Calculated properties

DFT-r2SCAN gives intermetallic Rh₃CuZn₄ (space group I4/mmm, No. 139) a nearest-neighbour bond length d(Rh–Zn) of 2.56 Å and a nearest-neighbour bond length d(Cu–Zn) of 2.57 Å. DFT-r2SCAN predicts that intermetallic SrAl₃ (space group Pmmn, No. 59) has a smallest aluminum–aluminum separation d_min of 2.73 Å and a nearest-neighbour bond length d(Sr–Al) of 3.33 Å. r²SCAN+rVV10 gives Cr₂(NH₃)₆(NH₂)₃I₃ (space group P6₃/mmc, No. 194) a nearest-neighbour bond length d(N–H) of 1.02 Å, a nearest-neighbour bond length d(Cr–N) of 2.02 Å and a nearest-neighbour bond length d(H–I) of 2.79 Å. DFT-r2SCAN gives intermetallic Y₄Ni₃Pd (space group Pm, No. 6) a smallest nickel–nickel separation d_min of 2.53 Å, a nearest-neighbour bond length d(Ni–Pd) of 2.65 Å and a nearest-neighbour bond length d(Y–Ni) of 2.84 Å. r²SCAN+U gives magnesium vanadium oxide (MgV₃O₈) (space group Cm, No. 8) a nearest-neighbour bond length d(V–O) of 1.61 Å and a nearest-neighbour bond length d(Mg–O) of 1.96 Å. r²SCAN+U predicts that lithium zinc manganese chloride (Li₂ZnMnCl₆) (space group R3, No. 146) has a nearest-neighbour bond length d(Zn–Cl) of 2.41 Å, a nearest-neighbour bond length d(Li–Cl) of 2.47 Å and a nearest-neighbour bond length d(Mn–Cl) of 2.50 Å. DFT-r2SCAN predicts that Sr2BiAmO6 (space group P21/c) has a nearest-neighbour bond length d(Am–O) of 2.14 Å, a nearest-neighbour bond length d(Bi–O) of 2.31 Å and a nearest-neighbour bond length d(Sr–O) of 2.50 Å. r²SCAN+rVV10 gives InSnICl₂ (space group P1, No. 1) a nearest-neighbour bond length d(Sn–Cl) of 2.63 Å, a nearest-neighbour bond length d(Sn–I) of 2.94 Å and a nearest-neighbour bond length d(In–Cl) of 2.95 Å. r²SCAN+rVV10 predicts that C₂F₄ (space group P2₁/c, No. 14) has a nearest-neighbour bond length d(C–F) of 1.32 Å. DFT-r2SCAN predicts that intermetallic LiHfNiAl (space group F4̄3m, No. 216) has a nearest-neighbour bond length d(Hf–Ni) of 2.63 Å, a nearest-neighbour bond length d(Li–Al) of 2.63 Å and a nearest-neighbour bond length d(Li–Hf) of 2.63 Å. r²SCAN+U predicts that rubidium lanthanum plutonium oxide (Rb₂La₂PuO₆) (space group C2/m, No. 12) has a nearest-neighbour bond length d(Pu–O) of 2.21 Å, a nearest-neighbour bond length d(La–O) of 2.39 Å and a nearest-neighbour bond length d(Rb–O) of 2.97 Å. DFT-r2SCAN gives thallium uranium plutonium oxide (Tl₂UPuO₆) (space group Fm3̄m, No. 225) a nearest-neighbour bond length d(U–O) of 2.09 Å, a nearest-neighbour bond length d(Pu–O) of 2.24 Å and a nearest-neighbour bond length d(Tl–O) of 3.06 Å. r²SCAN+rVV10 gives cesium copper scandium telluride (CsCu₂Sc₃Te₆) (space group C2/m, No. 12) a nearest-neighbour bond length d(Cu–Te) of 2.58 Å, a nearest-neighbour bond length d(Cu–Sc) of 2.81 Å, a nearest-neighbour bond length d(Sc–Te) of 2.89 Å and a nearest-neighbour bond length d(Cs–Te) of 3.90 Å. r²SCAN+U+rVV10 predicts that sodium thallium chromium bromide (Na₃Tl₃CrBr₈) (space group C2/m, No. 12) has a nearest-neighbour bond length d(Cr–Br) of 2.59 Å, a nearest-neighbour bond length d(Na–Br) of 2.92 Å and a nearest-neighbour bond length d(Tl–Br) of 3.26 Å. r²SCAN+U predicts that Ni₂Te₃O₈ (space group C2/c, No. 15) has a nearest-neighbour bond length d(Te–O) of 1.88 Å and a nearest-neighbour bond length d(Ni–O) of 2.01 Å. DFT-r2SCAN gives intermetallic Sr₂Ni₂In (space group Cmmm, No. 65) a smallest nickel–nickel separation d_min of 2.35 Å, a nearest-neighbour bond length d(Ni–In) of 2.82 Å and a nearest-neighbour bond length d(Sr–Ni) of 3.10 Å.